r²SCAN gives the (111) surface of Co2MnSn in Fm-3m (ending in half a plane of Co over Mn) a work function Φ of 4.05 eV.
rVV10 gives a freestanding sheet of monoclinic GeBiTe$_{3}$ in P2$_{1}$/m (1L) a work function Φ of 5.20 eV.
HSEsol gives the (110) facet of tetragonal In$_{4}$AgMg$_{5}$ in P4/mmm (film 9.2 angstroms in thickness) (remark: doubtful: the run may have ended in a false, metastable or unconverged electronic or spin state) a work function Φ of 4.05 eV.
r²SCAN predicts that the (101) facet of tetragonal Al$_{2}$Mg$_{9}$Sr in I4$_{1}$/amd (outermost layer 2 Mg, subsurface 2 Mg and 3 Mg) has a work function Φ of 3.75 eV.
GGA-PBEsol predicts that the (010) facet of orthorhombic Pd$_{5}$PtGeSi$_{2}$ in Amm2 (film 11.2 angstroms in thickness) (remark: doubtful) has a work function Φ of 4.77 eV.
r²SCAN gives the (10$\bar{1}$1) facet of hexagonal Sc$_{3}$As$_{2}$Te in P6$_{3}$/mmc (outermost layer Te (out of AsTe), subsurface Sc (out of 3 Sc), Sc, As (out of AsTe), Sc, As, AsTe and 3 Sc) a work function Φ of 3.80 eV.
r²SCAN+rVV10 gives the (001) facet of orthorhombic Ac$_{2}$Ba$_{2}$GeS$_{3}$ in Pmma a work function Φ of 1.85 eV.
r²SCAN predicts that the (10$\bar{1}$0) facet of hexagonal V$_{6}$SrO$_{11}$ in P6$_{3}$/mmc (outermost layer SrVO$_{2}$ (out of SrVO$_{4}$), subsurface O) has a work function Φ of 3.56 eV.
r²SCAN predicts that the (110) facet of orthorhombic Pt$_{2}$Y$_{3}$Si$_{3}$ in Cmcm (film 7.8 angstroms in thickness) has a work function Φ of 3.29 eV.
r²SCAN predicts that the (130) surface of Ti3GaN in Cmcm (ending in Ga over 3 Ti) has a work function Φ of 3.96 eV.
GGA-PBEsol gives the (110) facet of cubic InAgAuY in F$\bar{4}$3m (film 4.9 angstroms in thickness) a work function Φ of 3.90 eV.
r²SCAN predicts that the (11$\bar{2}$0) facet of rhombohedral AlCu$_{5}$AgPt in R3m (film 10.4 angstroms in thickness) has a work function Φ of 4.78 eV.
r²SCAN gives the (100) facet of tetragonal InCuAg$_{2}$S$_{4}$ in I$\bar{4}$ (film 14.0 angstroms in thickness) a work function Φ of 5.46 eV.
rev-vdW-DF2 gives the (110) facet of cubic AlFeMnMo in F$\bar{4}$3m (film 8.2 angstroms in thickness) a work function Φ of 5.00 eV.
r²SCAN gives the (001) facet of tetragonal ScGeO in P4/nmm (outermost layer 2 Ge, subsurface Sc) a work function Φ of 4.96 eV.
r²SCAN predicts that the (211) facet of cubic Ru$_{4}$Cu$_{3}$LaO$_{12}$ in Im$\bar{3}$ (outermost layer O, subsurface LaRu (out of LaCuRu$_{2}$), O, O and O) has a work function Φ of 4.18 eV.
r²SCAN gives the (10-10) surface of NdAuSb in P63/mmc (ending in AuSb over 2 Nd) a work function Φ of 4.58 eV.
r²SCAN predicts that the (001) surface of Zr3ZnIn2 in P4/mmm (ending in In over Zr and In) has a work function Φ of 4.10 eV.
HSE predicts that the (100) facet of tetragonal CoLaBN in P4/nmm (film 5.5 angstroms in thickness) has a work function Φ of 3.00 eV.
r²SCAN predicts that the (001) facet of tetragonal Fe$_{2}$MoV$_{5}$ in I4/mmm (outermost layer VMoFe$_{2}$, subsurface 4 V) has a work function Φ of 3.42 eV.
r²SCAN predicts that the (11$\bar{2}$1) facet of hexagonal Ga$_{2}$Rh$_{3}$La in P6/mmm (outermost layer LaRh$_{2}$Ga$_{2}$, subsurface Rh) has a work function Φ of 3.89 eV.
HSE predicts that the (001) facet of tetragonal Cu$_{4}$Au$_{5}$ in I4/mmm (film 3.6 angstroms in thickness) (remark: doubtful) has a work function Φ of 4.66 eV.
HISS gives the (10-10) surface of Ca3MnGa3Ge2 in P-62m (6.0 Å film) a work function Φ of 3.29 eV.
GGA-PBEsol predicts that the (110) surface of TiZn2Ge in P4/mmm has a work function Φ of 4.06 eV.